- AgAuBa4O6 (Cmcm), p-type carriers: HSE06 + spin-orbit coupling Seebeck coefficient at 300 K (doping 1e+18 per cm³) 547 μV/K, Seebeck coefficient at 300 K (doping 1e+19 per cm³) 350 μV/K, Seebeck coefficient at 300 K (doping 1e+20 per cm³) 166 μV/K, Seebeck coefficient at 300 K (doping 1e+21 per cm³) 56 μV/K
- Cu2MgSe2 (R-3m), holes: r²SCAN + spin-orbit coupling (remark: The undoped crystal's own electrons and holes change the coefficient by 10 μV/K or more up to 10¹⁸ per cm³ at 600 K and up to 10¹⁹ at 900 K, and the second set's often at heavier doping and lower temperature too. Those values, of which some even have their sign reversed, hang on the gap, and on giving electrons and holes the same relaxation time. r2SCAN usually makes a gap too narrow. HSE06 gives these bands a gap of 1.27 eV) Seebeck coefficient at 300 K (doping 1e+18 per cm³) 556 μV/K, Seebeck coefficient at 300 K (doping 1e+19 per cm³) 370 μV/K, Seebeck coefficient at 300 K (doping 1e+20 per cm³) 228 μV/K, Seebeck coefficient at 300 K (doping 1e+21 per cm³) 103 μV/K
- N8Si5Sr2 (Pmn2_1), p-type carriers: HSE06 + spin-orbit coupling Seebeck coefficient at 300 K (doping 1e+18 per cm³) 619 μV/K, Seebeck coefficient at 300 K (doping 1e+19 per cm³) 421 μV/K, Seebeck coefficient at 300 K (doping 1e+20 per cm³) 230 μV/K, Seebeck coefficient at 300 K (doping 1e+21 per cm³) 75 μV/K
- Ge3Ru2 (P-4c2), electrons as charge carriers: HSE06 + spin-orbit coupling Seebeck coefficient at 300 K (doping 1e+18 per cm³) -706 μV/K, Seebeck coefficient at 300 K (doping 1e+19 per cm³) -508 μV/K, Seebeck coefficient at 300 K (doping 1e+20 per cm³) -313 μV/K, Seebeck coefficient at 300 K (doping 1e+21 per cm³) -128 μV/K
- AlSiCN (P3m1), electrons: r²SCAN + spin-orbit coupling Seebeck coefficient at 300 K (doping 1e+18 per cm³) -567 μV/K, Seebeck coefficient at 300 K (doping 1e+19 per cm³) -371 μV/K, Seebeck coefficient at 300 K (doping 1e+20 per cm³) -188 μV/K, Seebeck coefficient at 300 K (doping 1e+21 per cm³) -56 μV/K
- GaReSi (P4/nmm), electrons as charge carriers: r²SCAN + spin-orbit coupling (remark: The undoped crystal's own electrons and holes change the coefficient by 10 μV/K or more up to 10¹⁸ per cm³ at 300 K, up to 10¹⁹ at 600 K and up to 10²⁰ at 900 K, and the second set's often at heavier doping and lower temperature too. Those values hang on the gap, and on giving electrons and holes the same relaxation time. HSE06 gives these bands a gap of 0.63 eV) Seebeck coefficient at 300 K (doping 1e+18 per cm³) -512 μV/K, Seebeck coefficient at 300 K (doping 1e+19 per cm³) -352 μV/K, Seebeck coefficient at 300 K (doping 1e+20 per cm³) -170 μV/K, Seebeck coefficient at 300 K (doping 1e+21 per cm³) -58 μV/K
- Br6CaRb4 (R-3c), electrons as charge carriers: r²SCAN + spin-orbit coupling Seebeck coefficient at 300 K (doping 1e+18 per cm³) -368 μV/K, Seebeck coefficient at 300 K (doping 1e+19 per cm³) -181 μV/K, Seebeck coefficient at 300 K (doping 1e+20 per cm³) -53 μV/K
- CaGe2Pt (Immm), p-type carriers: HSE06 + spin-orbit coupling Seebeck coefficient at 300 K (doping 1e+18 per cm³) -3 μV/K, Seebeck coefficient at 300 K (doping 1e+19 per cm³) -3 μV/K, Seebeck coefficient at 300 K (doping 1e+20 per cm³) -4 μV/K, Seebeck coefficient at 300 K (doping 1e+21 per cm³) -6 μV/K
- Ag3P7Si (P2_1/m), electrons as charge carriers: HSE06 + spin-orbit coupling Seebeck coefficient at 300 K (doping 1e+18 per cm³) -450 μV/K, Seebeck coefficient at 300 K (doping 1e+19 per cm³) -260 μV/K, Seebeck coefficient at 300 K (doping 1e+20 per cm³) -116 μV/K, Seebeck coefficient at 300 K (doping 1e+21 per cm³) -30 μV/K
- Ag2Se4SiZn (I-4), electrons as charge carriers: r²SCAN + spin-orbit coupling Seebeck coefficient at 300 K (doping 1e+18 per cm³) -246 μV/K, Seebeck coefficient at 300 K (doping 1e+19 per cm³) -89 μV/K, Seebeck coefficient at 300 K (doping 1e+20 per cm³) -24 μV/K
- theta-aluminum(III) oxide, p-type carriers: r²SCAN + spin-orbit coupling Seebeck coefficient at 300 K (doping 1e+18 per cm³) 667 μV/K, Seebeck coefficient at 300 K (doping 1e+19 per cm³) 468 μV/K, Seebeck coefficient at 300 K (doping 1e+20 per cm³) 272 μV/K, Seebeck coefficient at 300 K (doping 1e+21 per cm³) 99 μV/K
- OPSbSr4 (I4mm), electrons as charge carriers: r²SCAN + spin-orbit coupling Seebeck coefficient at 300 K (doping 1e+18 per cm³) -356 μV/K, Seebeck coefficient at 300 K (doping 1e+19 per cm³) -171 μV/K, Seebeck coefficient at 300 K (doping 1e+20 per cm³) -52 μV/K
- Ru2TiSi (Fm-3m), electrons: HSE06 + spin-orbit coupling Seebeck coefficient at 300 K (doping 1e+18 per cm³) -480 μV/K, Seebeck coefficient at 300 K (doping 1e+19 per cm³) -285 μV/K, Seebeck coefficient at 300 K (doping 1e+20 per cm³) -113 μV/K, Seebeck coefficient at 300 K (doping 1e+21 per cm³) -28 μV/K
- Mg3Se2Te (Cc), electrons as charge carriers: r²SCAN + spin-orbit coupling Seebeck coefficient at 300 K (doping 1e+18 per cm³) -295 μV/K, Seebeck coefficient at 300 K (doping 1e+19 per cm³) -122 μV/K, Seebeck coefficient at 300 K (doping 1e+20 per cm³) -53 μV/K
- Rb2LiVO4 (Cmc21), electrons: HSE06 + spin-orbit coupling (remark: The electrons are so heavy that they may hop rather than move in bands, which the calculation assumes) Seebeck coefficient at 300 K (doping 1e+18 per cm³) -741 μV/K, Seebeck coefficient at 300 K (doping 1e+19 per cm³) -543 μV/K, Seebeck coefficient at 300 K (doping 1e+20 per cm³) -346 μV/K, Seebeck coefficient at 300 K (doping 1e+21 per cm³) -158 μV/K
- weberite-type La3O7Ta (Cmcm), electrons as charge carriers: HSE06 + spin-orbit coupling Seebeck coefficient at 300 K (doping 1e+18 per cm³) -687 μV/K, Seebeck coefficient at 300 K (doping 1e+19 per cm³) -489 μV/K, Seebeck coefficient at 300 K (doping 1e+20 per cm³) -290 μV/K, Seebeck coefficient at 300 K (doping 1e+21 per cm³) -95 μV/K